Calculated properties

We ran r²SCAN + SOC on holes in thallium(I) perchlorate (space group Pnma) and found that its highest power factor over relaxation time (300 K) is 8.4 ×10¹⁰ W/(m K² s), its highest power factor over relaxation time (600 K) is 15 ×10¹⁰ W/(m K² s) and its highest power factor over relaxation time (900 K) is 18 ×10¹⁰ W/(m K² s).
When ordered Sn0.375Ge0.625Se (space group Cm) (ordered Cm structure with 25% unlike-atom pairs) is calculated with r2SCAN meta-GGA (remark: doubtful: it includes the strain energy of another functional's geometry), the energy of formation is -0.28 eV/atom.
We ran r2SCAN meta-GGA on Y2ReAl3 (space group R-3m) and found that its shear modulus is 68 GPa and its Young's modulus is 169 GPa.
When C2H3KN8O2 (space group P-1) is calculated with r²SCAN+rVV10, the electron density of states mass is 3.6 m_e, the effective density of conduction states at 300 K is 1.7e+20 per cm³, the distance to the next conduction band is 0.14 eV, the hole mass is 8.7 m_e, the hole density of states mass is 7.1 m_e and the effective density of valence states at 300 K is 4.8e+20 per cm³.
When RuHf2N (space group Immm) is calculated with r2SCAN meta-GGA, the volume is 15.6 Å³/atom.
We ran r²SCAN+rVV10 on Cs2Cu2PaS4 (space group C2/m) and found that its sizes of spin moments (with spin-orbit coupling, Pa) is 0.64 μB.
We ran r²SCAN + SOC on holes in SnRhCuS4 (space group Imma) (remark: The undoped crystal's own electrons and holes change the coefficient by 10 μV/K or more up to 10¹⁸ per cm³ at 600 K and up to 10¹⁹ at 900 K, and the second set's often at heavier doping and lower temperature too. Those values, of which some even have their sign reversed, hang on the gap, and on giving electrons and holes the same relaxation time. r2SCAN usually makes a gap too narrow. HSE06 gives these bands a gap of 1.55 eV) and found that its Seebeck coefficient at 300 K (doping 1e+18 per cm³) is 566 μV/K, its Seebeck coefficient at 300 K (doping 1e+19 per cm³) is 370 μV/K, its Seebeck coefficient at 300 K (doping 1e+20 per cm³) is 188 μV/K and its Seebeck coefficient at 300 K (doping 1e+21 per cm³) is 83 μV/K.
We ran r²SCAN+rVV10 on Rb3K2NpS6 (space group C2/m) and found that its mean Bader basin volume (Rb) is 29.3 Å³, its mean Bader basin volume (K) is 21.1 Å³, its mean Bader basin volume (Np) is 16.7 Å³ and its mean Bader basin volume (S) is 35.5 Å³.